DFT results

[AFQMC on cohesion (against r²SCAN)] NaBiO2 (C2/c): AFQMC correction to the cohesive energy = 0.02 eV/atom